According to DFT-PBEsol, Ge₃N₈Sn₃ (space group No. 44) has a cell volume V of 325.1 Å³ and a number of atoms in the cell of 28. At the PET-OMat-S (machine-learned potential) level, CaIr₆Si₄Zr (space group No. 191) shows a cell volume V (Z = 1) of 194.2 Å³. At the rev-vdW-DF2 level, Re2S3Se (space group P3m1) shows a cell volume V of 108.4 Å³ and a number of atoms in the cell of 6. According to DFT-r2SCAN, CsGa₇ (space group No. 166) has a cell volume V (hexagonal axes, 48 atoms) of 1104 Å³. According to optPBE-vdW, Au₄PbSb₄Sn (space group No. 12) has a cell volume V of 518.8 Å³ and a number of atoms in the cell of 20. At the DFT-r2SCAN level, Fe₃Ti₂ (space group No. 139) shows a cell volume V (10 atoms) of 130.5 Å³. According to DFT (LDA), FeLa₂MnO₆ (space group No. 225) has a cell volume V of 429.7 Å³ and a number of formula units Z of 4. At the DFT-PBEsol level, Ba3Sr2SnS6 (space group C2) shows a cell volume V (24 atoms) of 692.6 Å³. At the r2SCAN+D4 level, RbLiIBr (space group R3m) shows a cell volume V (hexagonal axes, 12 atoms) of 401.0 Å³. According to DFT-HSE06, MgRhNiIn (space group F-43m) has a cell volume V (16 atoms) of 239.9 Å³. According to DFT-PBEsol, Rb2AuCl (space group R-3m) has a cell volume V (hexagonal axes) of 452.7 Å³ and a number of atoms in the cell of 12. At the DFT-r2SCAN level, CGeSiSn (space group No. 25) shows a cell volume V (8 atoms) of 147.2 Å³ and a volume per atom of 18.40 Å³. At the DFT-r2SCAN level, Hf₃N₆Ti₂ (space group No. 194) shows a cell volume V (22 atoms) of 258.7 Å³. According to DFT-r2SCAN, GeMoSi₇W₃ (space group No. 8) has a cell volume V of 326.9 Å³, a number of atoms in the cell of 24 and a volume per atom of 13.62 Å³. At the DFT-PBEsol level, Nb2TaVGe4Sb4 (space group I4mm) shows a cell volume V (Z = 2) of 438.4 Å³. At the DFT-PBE level, GeHf₂O₆ (space group No. 14) shows a cell volume V of 203.2 Å³ and a number of formula units Z of 2. At the DFT-PBEsol level, Li2MgPb (space group Fm-3m) shows a cell volume V of 306.0 Å³ and a number of atoms in the cell of 16. At the DFT-HSE06 level, Y4C2F (space group Imma) shows a cell volume V (Z = 4) of 530.6 Å³. According to DFT-PBEsol, Zn2NiCu (space group P4/mmm) has a cell volume V (4 atoms) of 47.60 Å³ and a volume per atom of 11.90 Å³. According to DFT-PBE, HgN₂Sn₂ (space group No. 99) has a cell volume V (Z = 1) of 105.3 Å³. At the DFT-HSE06 level, CaCs₂H₆Sr (space group No. 225) shows a cell volume V (40 atoms) of 850.4 Å³. According to DFT-HSE06, AlGa₂InO₆ (space group No. 148) has a cell volume V (hexagonal axes) of 314.2 Å³ and a number of formula units Z of 3. According to r2SCAN+rVV10, Rh₃Th₇ (space group No. 186) has a cell volume V of 536.6 Å³ and a number of formula units Z of 2. At the r2SCAN+rVV10 level, Cl₅CsRb₄ (space group No. 59) shows a cell volume V (20 atoms) of 744.8 Å³ and a volume per atom of 37.24 Å³.